monoclinic ordered MgMnS$_{1.5}$Se$_{0.5}$ [Cm], [001] axis strained uniaxially by +3% / PBEsol+DMFT / largest lasting moment of a d shell in the paramagnet 4.806 μB / largest instantaneous moment of a d shell 4.826 μB
NbMoS3Se [P3m1], -0.75% uniaxial strain along [11-20] / r²SCAN+D3(BJ) / lowest optical phonon at the zone centre (negative if imaginary) 26.45 cm⁻¹
cubic Ru$_9$Sb$_8$Zn$_7$ [Fm$\bar{3}$m] / r2SCAN meta-GGA / interband ε2 (0.5 eV) 49 / interband ε2 (0.75 eV) 26 / interband ε2 (1 eV) 24 / interband ε2 (1.25 eV) 21 / interband ε2 (1.5 eV) 14 / interband ε2 (2 eV) 12
In3SeF7, O substituting for F (site 1 of 3) in a sheet, 1 in 21 / HISS / theoretical widest gap near the Fermi level 4.194 eV / theoretical gap between filled and empty levels 0.106 eV / net spin moment of the cell 1 μB / largest spin moment on one atom 0.331 μB
orthorhombic BaIn$_4$Pt [Cmcm] / r2SCAN meta-GGA / interband ε2 (3 eV) 8.7 / interband ε2 (5 eV) 4.9
CaZn2As2 [P-3m1], at 300 K / r2SCAN meta-GGA / lattice thermal conductivity within one 100 nm grain (a) 3.7 W/(m K) / lattice thermal conductivity within one 100 nm grain (b) 3.7 W/(m K) / lattice thermal conductivity within one 100 nm grain (c) 2.0 W/(m K)
orthorhombic CrKO$_4$Sr [Pnma] / r²SCAN+U / net magnetic moment 0.1 μB per atom
cubic Bi$_3$Ni [Im$\bar{3}$] / r²SCAN+rVV10 / mean energy of a set of vacancies 1.28 eV
cubic AlBa$_2$BiO$_6$ [Fm$\bar{3}$m] / r2SCAN meta-GGA / shear modulus (Hill average) 93.63 GPa / Young's modulus (Hill average) 231.6 GPa / Poisson's ratio (Hill average) 0.237 / longitudinal speed of sound in a polycrystal 6.014 km/s / transverse speed of sound in a polycrystal 3.532 km/s
UZr2TaC4 [R3m] / r2SCAN meta-GGA / formation energy -0.8 eV per atom
orthorhombic FeNb$_8$(133) slab [Fmmm], without spin polarization / r2SCAN meta-GGA / surface energy 2.3 J/m²
monoclinic MnS$_2$Sc$_2$Se$_2$ [Cm] / r2SCAN meta-GGA / elastic constant (C11) 93.0 GPa / elastic constant (C12) 27.7 GPa / elastic constant (C13) 46.1 GPa / elastic constant (C22) 126 GPa / elastic constant (C23) 40.3 GPa / elastic constant (C33) 108 GPa
tetragonal MgRu$_5$Sc$_4$ [P4/mmm] / r2SCAN meta-GGA / volume 16 Å³ per atom
tetragonal BeCu$_2$GeTe$_4$ [I$\bar{4}$], 300 K / r²SCAN+rVV10 / lattice thermal conductivity within one 100 nm grain (a) 5.4 W/(m K) / lattice thermal conductivity within one 100 nm grain (b) 5.4 W/(m K) / lattice thermal conductivity within one 100 nm grain (c) 4.2 W/(m K)
rhombohedral Cu$_2$O$_3$ [R$\bar{3}$c] / r2SCAN meta-GGA / electron density of states mass 8.1 m_e / effective density of conduction states at 300 K 5.8e+20 per cm³ / distance to the next conduction band of its spin 0.00 eV / hole mass 1.9 m_e / hole density of states mass 7.4 m_e / effective density of valence states at 300 K 5.1e+20 per cm³
orthorhombic As$_2$BaMgSr [Cmc2$_1$] / r²SCAN+rVV10 and r²SCAN / electron Frohlich coupling 0.984 / electron polaron binding 23 meV / electron polaron mass 0.44 m_e / hole Frohlich coupling 1.20 / hole polaron binding 28 meV / hole polaron mass 0.72 m_e